{"formula": "Mg4GeSiO8", "sg": "P3m1", "xc": "PET-OMat-S (machine-learned potential)", "cell volume [Å³]": 155.3, "number of atoms in the cell": 14}
{"formula": "YAG (Y3Al5O12)", "xc": "MS2", "cell volume [Å³]": 1726, "number of formula units Z": 8}
{"formula": "rutile FeF2", "sg": "P42/mnm", "xc": "r²SCAN-L", "cell volume [Å³]": 72.66, "number of formula units Z": 2}
{"formula": "TiTaCu2", "sg": "Pmmm", "xc": "PET-OMat-S (machine-learned potential)", "cell volume [Å³]": 58.75, "number of formula units Z": 1, "volume per atom [Å³]": 14.69}
{"formula": "Cs2CaS2", "sg": "Ibam", "xc": "PET-OMat-S (machine-learned potential)", "cell volume [Å³]": 778.3, "number of atoms in the cell": 20}
{"formula": "cubic LaAlO3", "xc": "GGA-PBEsol", "cell volume (5 atoms) [Å³]": 53.65}
{"formula": "Mg2SeS", "sg": "P-4m2", "xc": "HSE", "cell volume [Å³]": 97.88, "number of formula units Z": 1}
{"formula": "NbZr2C", "sg": "Cmcm", "xc": "r²SCAN", "cell volume [Å³]": 268.0, "number of atoms in the cell": 16}
{"formula": "Ti3CoPd2Ge3", "sg": "Amm2", "xc": "PET-OMat-S (machine-learned potential)", "cell volume (Z = 2) [Å³]": 273.1, "volume per atom [Å³]": 15.17}
{"formula": "Ga3AlAs4", "sg": "P3m1", "xc": "CHGNet 0.3.0+D3(BJ) (machine-learned potential)", "cell volume [Å³]": 180.3, "number of formula units Z": 1}
{"formula": "WMo2", "sg": "Fmmm", "xc": "PET-MAD-S 1.6 (machine-learned potential)", "cell volume [Å³]": 190.5, "number of formula units Z": 4, "volume per atom [Å³]": 15.87}
{"formula": "Gd2AuGeSi2", "sg": "Fmmm", "xc": "PBE+U", "cell volume (48 atoms) [Å³]": 1004, "volume per atom [Å³]": 20.91}